Q: What does r2SCAN+rVV10 give for SrRhBi2 (space group P4/nmm, No. 129)?
A: The unscreened Drude plasma energy is 5.53 eV, the lowest bare plasma energy over all polarisations is 1.16 eV, the lowest plasmon energy is 11.42 eV, the plasmonic quality factor −ε1/ε2 at 633 nm is 0.50, the solar energy absorption of an opaque layer is 38 % and the luminous transmittance T_lum for a 10 nm thin film is 40 %.

Task: estimate the r2SCAN+U shifted to the HSE06 gap result for Fr2TlCoF6 (space group Immm, No. 71).
Answer: direct absorption onset at α = 10 μm⁻¹ 4.00 eV, coefficient of direct absorption for 589 nm light 0.00 per μm and ideal PCE at 0.5 μm absorber thickness (direct transitions only) 5.9 %

Q: What does r2SCAN meta-GGA give for Pt7Ag3 (space group Amm2, No. 38)?
A: The imaginary part of the interband dielectric function at 3 eV is 11 and the imaginary part of the interband dielectric function at 5 eV is 4.7.

Task: estimate the r2SCAN+rVV10 result for an Ag(111)/Y2SiO5(−111) stack (remark: this method failed a lab check: a work of adhesion's change between two substrates).
Answer: separation work 0.78 J m⁻², adhesion energy Wad (capped at twice the metal's surface energy) 0.78 J m⁻² and Young contact angle θY 112 °

Q: What does HSE06 hybrid DFT give for C16H28CuN2O10S4 (space group P-1, No. 2)?
A: The largest sphere-integrated Cu moment magnitude is 0.47 μB.

Task: estimate the r2SCAN+rVV10 result for InSbS2 (space group R-3m, No. 166).
Answer: mean atomic volume 24.6 Å3/atom

Task: estimate the r2SCAN+rVV10 result for TlLa7Cl12 (space group R-3).
Answer: net magnetization 0.10 μB per atom

Task: estimate the r2SCAN meta-GGA result for Y2NiZn5 (space group Cmcm).
Answer: E_form -0.35 eV atom⁻¹

Q: What does HSE06 hybrid DFT give for V2GaC (space group R-3m, No. 166)?
A: The mean atomic volume is 11.7 Å3/atom.

Q: What does r2SCAN+SOC give for holes in delafossite CuRhO2 (space group R-3m) (remark: The undoped crystal's own electrons and holes change the coefficient by 10 μV/K or more up to 10¹⁹ per cm³ at 900 K, and the second set's often at heavier doping and lower temperature too. Those values, of which some even have their sign reversed, hang on the gap, and on giving electrons and holes the same relaxation time. r2SCAN usually makes a gap too narrow. HSE06 gives these bands a gap of 2.26 eV)?
A: The absolute Seebeck coefficient S(T = 600 K) at doping level N = 1e+18 cm⁻³ is 795 μV K⁻¹, the absolute Seebeck coefficient S(T = 600 K) at doping level N = 1e+19 cm⁻³ is 606 μV K⁻¹, the absolute Seebeck coefficient S(T = 600 K) at doping level N = 1e+20 cm⁻³ is 408 μV K⁻¹ and the absolute Seebeck coefficient S(T = 600 K) at doping level N = 1e+21 cm⁻³ is 212 μV K⁻¹.

Q: What does r2SCAN+U give for Cr5O12 (space group Ia-3d)?
A: The calculated electronic band gap is 1.70 eV.

Task: estimate the r2SCAN meta-GGA result for Cs3RhF7 (space group P4/mbm, No. 127).
Answer: hole eff. mass (c direction) 27 m₀

Q: What does r2SCAN+rVV10 give for PrIn2Cl5 (space group Pnma, No. 62)?
A: The Vzz at the In nucleus is -2.13 ×10²¹ V/m², the EFG asymmetry parameter η at the In site is 0.88, the magnitude of CQ(In) is 39.8 MHz and the maximum indium nuclear quadrupole resonance (NQR) frequency is 6.20 MHz.

Task: estimate the r2SCAN+U+rVV10 result for NaTl2VBr6 (space group R-3).
Answer: saturation magnetisation μ_0M_s 0.079 T

Task: estimate the r2SCAN meta-GGA result for RuAgSn4 (space group I4/mcm, No. 140).
Answer: Vzz at the Ru nucleus 1.38 ×10²¹ V/m², EFG asymmetry parameter η at the Ru site 0.00, magnitude of CQ(Ru) 15.4 MHz, maximum ruthenium nuclear quadrupole resonance (NQR) frequency 4.61 MHz, Vzz at the Ag nucleus -9.97 ×10²¹ V/m² and EFG asymmetry parameter η at the Ag site 0.00

Q: What does SOGGA give for a neutral N interstitial in TaWMo2N4 (space group C2) (24-atom cell)?
A: The average DOS within approximately ±0.4 eV of the Fermi level is 0.399 states/eV per atom.